DFT results

Compound	Space group	Method	Unit-cell volume [Å³]	Number of atoms in the cell
monoclinic ScInGa2Al3N7	Cm	DFT (PBEsol)	332.2	28